Y3InN2 [P6_3/mmc], element: In, at: M
functional: r2SCAN, harmonic
ratio of the lowest phonon gap's upper edge to its lower (1 if there is no gap) by r2SCAN: 1.28
zero-point energy by r2SCAN: 43.3 meV per atom
vibrational entropy at 298 K by r2SCAN: 169.2 J/(mol K)
lowest phonon at M (negative if imaginary) by r2SCAN: 56 cm⁻¹
mean frequency of In's vibrations by r2SCAN: 83 cm⁻¹
mean force constant of In by r2SCAN: 55 N/m

Lu4HfGe2O12 [C2/m]
functional: r2SCAN, harmonic
ratio of the lowest phonon gap's upper edge to its lower (1 if there is no gap) by r2SCAN: 1
zero-point energy by r2SCAN: 67.8 meV per atom
vibrational entropy at 298 K by r2SCAN: 353 J/(mol K)

Ga3F8 [C2/c]
functional: r2SCAN, harmonic
ratio of the lowest phonon gap's upper edge to its lower (1 if there is no gap) by r2SCAN: 1
zero-point energy by r2SCAN: 55.4 meV per atom
vibrational entropy at 298 K by r2SCAN: 250 J/(mol K)

cubic GaP
functional: r2SCAN, harmonic
ratio of the lowest phonon gap's upper edge to its lower (1 if there is no gap) by r2SCAN: 1.31
zero-point energy by r2SCAN: 46.7 meV per atom
vibrational entropy at 298 K by r2SCAN: 51.0 J/(mol K)
experimental value: standard entropy = 52.3 J/(mol K) (cubic, 298 K)

ThCr2Si2-type BaCu2S2, element: Ba
functional: r2SCAN, harmonic
ratio of the lowest phonon gap's upper edge to its lower (1 if there is no gap) by r2SCAN: 1.11
zero-point energy by r2SCAN: 26.5 meV per atom
vibrational entropy at 298 K by r2SCAN: 195.0 J/(mol K)
mean frequency of Ba's vibrations by r2SCAN: 80 cm⁻¹
mean force constant of Ba by r2SCAN: 59 N/m
root-mean-square displacement of Ba along one axis at 0 K by r2SCAN: 0.0416 Å

K2ZnO2 [Ibam]
functional: r2SCAN+rVV10, harmonic
ratio of the lowest phonon gap's upper edge to its lower (1 if there is no gap) by r2SCAN: 1.08
zero-point energy by r2SCAN: 42.0 meV per atom
vibrational entropy at 298 K by r2SCAN: 146.5 J/(mol K)

Sc4SnS2 [Cmcm]
functional: r2SCAN, harmonic
ratio of the lowest phonon gap's upper edge to its lower (1 if there is no gap) by r2SCAN: 1.22
zero-point energy by r2SCAN: 38.7 meV per atom
vibrational entropy at 298 K by r2SCAN: 203.7 J/(mol K)

HfB12 [Fm-3m], element: Hf
functional: r2SCAN, harmonic
ratio of the lowest phonon gap's upper edge to its lower (1 if there is no gap) by r2SCAN: 1.75
zero-point energy by r2SCAN: 118.4 meV per atom
vibrational entropy at 298 K by r2SCAN: 130 J/(mol K)
mean frequency of Hf's vibrations by r2SCAN: 83 cm⁻¹
mean force constant of Hf by r2SCAN: 79 N/m
root-mean-square displacement of Hf along one axis at 0 K by r2SCAN: 0.0344 Å

LiCu2Mn5Te8 [P-4m2]
functional: r2SCAN, harmonic
ratio of the lowest phonon gap's upper edge to its lower (1 if there is no gap) by r2SCAN: 1.2
zero-point energy by r2SCAN: 24.1 meV per atom
vibrational entropy at 298 K by r2SCAN: 682 J/(mol K)

AgIn2SbTe2 [I-4m2]
functional: r2SCAN, harmonic
ratio of the lowest phonon gap's upper edge to its lower (1 if there is no gap) by r2SCAN: 1.06
zero-point energy by r2SCAN: 19.4 meV per atom
vibrational entropy at 298 K by r2SCAN: 283.8 J/(mol K)

Li21Pd16H21 [Pmmm]
functional: r2SCAN, harmonic
ratio of the lowest phonon gap's upper edge to its lower (1 if there is no gap) by r2SCAN: 1.21
zero-point energy by r2SCAN: 92.8 meV per atom
vibrational entropy at 298 K by r2SCAN: 1073 J/(mol K)

Zn2Co3IrS8 [P-43m]
functional: r2SCAN, harmonic
ratio of the lowest phonon gap's upper edge to its lower (1 if there is no gap) by r2SCAN: 1.02
zero-point energy by r2SCAN: 49.7 meV per atom
vibrational entropy at 298 K by r2SCAN: 319 J/(mol K)

HgCd3S4 [P-43m]
functional: r2SCAN+rVV10, harmonic
ratio of the lowest phonon gap's upper edge to its lower (1 if there is no gap) by r2SCAN: 1.59
zero-point energy by r2SCAN: 31.4 meV per atom
vibrational entropy at 298 K by r2SCAN: 307.2 J/(mol K)

MgSnF6 [R-3], element: Sn
functional: r2SCAN, harmonic
ratio of the lowest phonon gap's upper edge to its lower (1 if there is no gap) by r2SCAN: 1.14
zero-point energy by r2SCAN: 56.6 meV per atom
vibrational entropy at 298 K by r2SCAN: 182.4 J/(mol K)
mean frequency of Sn's vibrations by r2SCAN: 225 cm⁻¹
mean force constant of Sn by r2SCAN: 584 N/m
root-mean-square displacement of Sn along one axis at 0 K by r2SCAN: 0.0338 Å

K2Pd3Te4 [Fddd], element: K
functional: r2SCAN, harmonic
ratio of the lowest phonon gap's upper edge to its lower (1 if there is no gap) by r2SCAN: 1.07
zero-point energy by r2SCAN: 19.6 meV per atom
vibrational entropy at 298 K by r2SCAN: 417.6 J/(mol K)
mean frequency of K's vibrations by r2SCAN: 73 cm⁻¹
mean force constant of K by r2SCAN: 13 N/m
root-mean-square displacement of K along one axis at 0 K by r2SCAN: 0.0794 Å

SbO2 [R3m]
functional: r2SCAN, harmonic
ratio of the lowest phonon gap's upper edge to its lower (1 if there is no gap) by r2SCAN: 1.02
zero-point energy by r2SCAN: 65.4 meV per atom
vibrational entropy at 298 K by r2SCAN: 2.63 k_B per atom
experimental value: Sb2O4 (phase not stated): standard entropy = 127.2 J/(mol K) (298 K)

rhombohedral Al4C3 [R-3m]
functional: r2SCAN+rVV10, harmonic
ratio of the lowest phonon gap's upper edge to its lower (1 if there is no gap) by r2SCAN: 1.1
zero-point energy by r2SCAN: 88.9 meV per atom
vibrational entropy at 298 K by r2SCAN: 86.1 J/(mol K)
experimental value: standard entropy = 89 J/(mol K) (298 K)

ScPtCu2 [I4/mmm]
functional: r2SCAN, harmonic
ratio of the lowest phonon gap's upper edge to its lower (1 if there is no gap) by r2SCAN: 1.24
zero-point energy by r2SCAN: 29.0 meV per atom
vibrational entropy at 298 K by r2SCAN: 139.2 J/(mol K)

Li2CaMgAl2N4 [Pc]
functional: r2SCAN, harmonic
ratio of the lowest phonon gap's upper edge to its lower (1 if there is no gap) by r2SCAN: 1
zero-point energy by r2SCAN: 78.5 meV per atom
vibrational entropy at 298 K by r2SCAN: 145 J/(mol K)

Al2SiTe [I-42d]
functional: r2SCAN+rVV10, harmonic
ratio of the lowest phonon gap's upper edge to its lower (1 if there is no gap) by r2SCAN: 1.05
zero-point energy by r2SCAN: 43.6 meV per atom
vibrational entropy at 298 K by r2SCAN: 114.0 J/(mol K)

Ba2Ge4Te3Se7 [R32]
functional: r2SCAN+rVV10, harmonic
ratio of the lowest phonon gap's upper edge to its lower (1 if there is no gap) by r2SCAN: 1.05
zero-point energy by r2SCAN: 24.1 meV per atom
vibrational entropy at 298 K by r2SCAN: 706 J/(mol K)

CuTi3S6 [R-3], element: Cu
functional: r2SCAN, harmonic
ratio of the lowest phonon gap's upper edge to its lower (1 if there is no gap) by r2SCAN: 1
zero-point energy by r2SCAN: 41.8 meV per atom
vibrational entropy at 298 K by r2SCAN: 271 J/(mol K)
mean frequency of Cu's vibrations by r2SCAN: 85 cm⁻¹
mean force constant of Cu by r2SCAN: 31 N/m
root-mean-square displacement of Cu along one axis at 0 K by r2SCAN: 0.0581 Å

Ba5Hf12N18 [P-31m]
functional: r2SCAN, harmonic
ratio of the lowest phonon gap's upper edge to its lower (1 if there is no gap) by r2SCAN: 1.2
zero-point energy by r2SCAN: 58.3 meV per atom
vibrational entropy at 298 K by r2SCAN: 808 J/(mol K)

double perovskite Ba2MgMoO6
functional: r2SCAN, harmonic
ratio of the lowest phonon gap's upper edge to its lower (1 if there is no gap) by r2SCAN: 1.03
zero-point energy by r2SCAN: 59.9 meV per atom
vibrational entropy at 298 K by r2SCAN: 216 J/(mol K)

Mg2SeS [Pna2_1]
functional: r2SCAN, harmonic
ratio of the lowest phonon gap's upper edge to its lower (1 if there is no gap) by r2SCAN: 1.15
zero-point energy by r2SCAN: 40.7 meV per atom
vibrational entropy at 298 K by r2SCAN: 114.8 J/(mol K)

Rh3B2 [R-3c]
functional: r2SCAN, harmonic
ratio of the lowest phonon gap's upper edge to its lower (1 if there is no gap) by r2SCAN: 1.94
zero-point energy by r2SCAN: 56.6 meV per atom
vibrational entropy at 298 K by r2SCAN: 121.5 J/(mol K)

LaTi3NbN5 [Pmmn]
functional: r2SCAN, harmonic
ratio of the lowest phonon gap's upper edge to its lower (1 if there is no gap) by r2SCAN: 1
zero-point energy by r2SCAN: 64.1 meV per atom
vibrational entropy at 298 K by r2SCAN: 188 J/(mol K)

LaInO [P4/nmm]
functional: r2SCAN, harmonic
ratio of the lowest phonon gap's upper edge to its lower (1 if there is no gap) by r2SCAN: 1.24
zero-point energy by r2SCAN: 33.4 meV per atom
vibrational entropy at 298 K by r2SCAN: 110.7 J/(mol K)

RbSc13Ti6S32 [P2/m]
functional: r2SCAN+rVV10, harmonic
ratio of the lowest phonon gap's upper edge to its lower (1 if there is no gap) by r2SCAN: 1
zero-point energy by r2SCAN: 43.0 meV per atom
vibrational entropy at 298 K by r2SCAN: 1362 J/(mol K)

CaMgMo2N4 [P-3m1]
functional: r2SCAN, harmonic
ratio of the lowest phonon gap's upper edge to its lower (1 if there is no gap) by r2SCAN: 1.12
zero-point energy by r2SCAN: 80.6 meV per atom
vibrational entropy at 298 K by r2SCAN: 107.2 J/(mol K)

V3P5 [Cm]
functional: r2SCAN, harmonic
ratio of the lowest phonon gap's upper edge to its lower (1 if there is no gap) by r2SCAN: 1
zero-point energy by r2SCAN: 57.1 meV per atom
vibrational entropy at 298 K by r2SCAN: 148.0 J/(mol K)

CsRb11(OCN)12 [C2]
functional: r2SCAN, harmonic
ratio of the lowest phonon gap's upper edge to its lower (1 if there is no gap) by r2SCAN: 2.79
zero-point energy by r2SCAN: 87.3 meV per atom
vibrational entropy at 298 K by r2SCAN: 1440 J/(mol K)